DFT results

compound & symmetry & method & result \\
\hline
AgInSeS & R3m, #160 & PET-OMAD-S (machine-learned potential) & unit-cell volume (hexagonal axes, 12 atoms) 244.7 Å³ \\
Ti$_{3}$Sn$_{2}$S$_{3}$Se$_{7}$ & P3m1, #156 & rev-vdW-DF2 & conventional cell volume 342.1 Å³; number of atoms in the cell 15 \\